{"formula": "hexagonal Cu₂LaNi₃", "sg": "P6/mmm", "xc": "optB86b-vdW", "cell volume V [Å³]": 87.22, "number of formula units Z": 1}
{"formula": "W2SO9", "sg": "Cmmm", "xc": "PBE", "volume of the conventional unit cell (Z = 2) [Å³]": 321.7}
{"formula": "Zr6CN3", "sg": "C2", "xc": "HSE06", "unit cell volume (20 atoms) [Å³]": 294.9}
{"formula": "BaPdSi3", "sg": "I4mm", "xc": "r2SCAN", "cell volume V [Å³]": 199.4, "number of formula units Z": 2}
{"formula": "monoclinic PoSe₂", "sg": "C2/m", "xc": "rVV10", "conventional cell volume [Å³]": 363.9, "number of atoms in the cell": 12, "volume per atom [Å³]": 30.33}
{"formula": "orthorhombic HfN₂Zr", "sg": "Pmma", "xc": "PBEsol", "unit cell volume [Å³]": 92.69, "number of formula units Z": 2}
{"formula": "monoclinic BaO₁₂Sn₄Sr₃", "sg": "Pm", "xc": "r2SCAN", "unit-cell volume (20 atoms) [Å³]": 269.8}
{"formula": "trigonal CoCu₂Ni₃", "sg": "P3̄m1", "xc": "HSE06", "remark": "doubtful", "unit-cell volume (Z = 2) [Å³]": 143.3}